Calculated properties

Task: estimate the HSE06+BSE result for strontium orthovanadate (Sr₃V₂O₈) in C2, no. 5 (+1.6% (001) biaxial strain, out-of-plane dimension fixed).
Answer: binding energy of the lowest Q = 0 exciton 1.975 eV, energy of the first bright exciton 3.813 eV and index of refraction at 589 nm (excitons included) 1.986

Task: estimate the r²SCAN+rVV10 result for LiNbO3-type zinc metagermanate in R3c, no. 161.
Answer: average volume per atom 9.4 A^3/atom

Task: estimate the r²SCAN+U result for Na2NiO3 in Fddd.
Answer: energy above the convex hull 30 meV/atom and calculated density 4.29 g/cm³

Q: What does r²SCAN with HSE06 band edges give for a vanadium-on-scandium antisite in scheelite-type scandium vanadate in I4₁/a, no. 88?
A: The ZPL (h⁺ capture at q = 0) is 2.15 eV, the Franck–Condon shift for hole capture at charge 0 is 0.55 eV, the average phonon energy for hole capture in charge state 0 is 82 meV, the lower-bound estimate of the Huang–Rhys parameter S for hole trapping in charge state 0 is 6.7, the ΔEb (classical, nonradiative hole capture, q = 0) is 1.16 eV and the PL peak position for radiative hole capture by the 0 charge state is 1.60 eV.

Q: What does SevenNet-l3i5 (machine-learned potential) give for CrBiS₂ (chromium bismuth sulfide) in C2/m, no. 12?
A: The average volume per atom is 21.8 A^3/atom.

Task: estimate the r²SCAN with HSE06 band edges result for the AuPb₃/β-Ga₂O₃ (001) interface (remark: this method failed its lab check).
Answer: φBn 0.83 eV and φBp 3.35 eV

Task: estimate the HSE06 hybrid DFT result for the (110) surface of MnAu2Zn in Fm-3m (4.4 Å film) (remark: doubtful: it includes the strain energy of another functional's geometry).
Answer: surface energy 0.89 J/m2

Task: estimate the r2SCAN meta-GGA result for Ti4VN4 in I4/m.
Answer: rigidity modulus 155 GPa, E 378 GPa, Poisson ratio (ν) 0.22, calculated density 5.35 g/cm³, bulk modulus B 224 GPa and Ranganathan–Ostoja-Starzewski anisotropy index 0.05